Calculated properties

Sn2TlPtBa [Imm2] by r²SCAN → calculated density 9.235 g cm⁻³, average nearest-neighbour interatomic distance 2.870 Å, lattice constant a 4.870 Å, b lattice parameter 5.076 Å, c-axis length 11.26 Å, Tl-site bond length averaged over the 2 nearest neighbours 2.778 Å